Computed values

compound  space group  method  net magnetic moment [μB per formula unit]
PtGa15RhSn7O40  P1  r²SCANh  0.00